Calculated properties

r2SCAN+rVV10 predicts that Mn4Fe3Sb3 (P-3m1) has a maximum magnetic moment on an individual atom of 3.87 μB, a μ0M of 0.00 T, an unsigned degree of spin polarisation at EF of 5 % and a lowest energy among non-FM spin configurations, referenced to FM of -18 meV per magnetic atom.

r2SCAN gives K6CdTl6Pb6 (R-3) a calculated Eg^dir of 0.74 eV.

HSE06 gives Hf at the Al position (Hf_{Al}) in amorphous aluminum-silicon-oxygen (25 at.% Al, 12.5 at.% Si and 62.5 at.% O) (site-averaged) (remark: this method missed its lab check; a learned potential made the glass; HSE06 spreads holes too much in silica) a 0 → +1 charge transition level above the valence band top, atoms fixed in the relaxed structure of charge state 0 of 3.23 eV, an unrelaxed charge transition level, energy below E_CBM, 0 → +1 in the 0 geometry of 2.51 eV, a -1 → 0 charge transition level above the valence band top, atoms fixed in the relaxed structure of charge state -1 of 2.29 eV and an unrelaxed charge transition level, energy below E_CBM, -1 → 0 in the -1 geometry of 3.45 eV.

r2SCAN with HSE06 band edges predicts that an O self-interstitial (O_{i}) in zinc oxysulfate (P21/m) has a (+2/+1) level's depth below the conduction band minimum of 5.47 eV, a (+1/0) level relative to the valence band maximum of 1.18 eV, a (+1/0) level's depth below the conduction band minimum of 4.44 eV, a (−1/−2) level relative to the valence band maximum of 3.13 eV and a (−1/−2) level's depth below the conduction band minimum of 2.49 eV.